Simulation summary

CdZn3S2Te2 (P3m1, #156), neutral S vacancy defect (VS) (next to 3 Cd and 1 Zn), 32-atom cell, μi = μi(pure element) | PET-OMat-S (machine-learned potential) | formation energy: 3.0 eV
MgGaSnN3 (Cc, #9), neutral antisite Ga on the Sn sublattice (GaSn), 36-atom cell, μi = μi(pure element) | r²SCAN+D3(BJ)-ATM+SOC (remark: doubtful: it includes the strain energy of another functional's geometry) | formation energy: 0.7 eV
Sc3SeS2 (Immm, #71), neutral Se vacancy defect (VSe), 30-atom cell, μi = μi(pure element) | optPBE-vdW (remark: doubtful: it includes the strain energy of another functional's geometry) | formation energy: 3.3 eV
Cu4GaP10 (R3m, #160), neutral native Cu interstitial (Cu_i), 30-atom cell, μi = μi(pure element) | r2SCAN meta-GGA | formation energy: 0.1 eV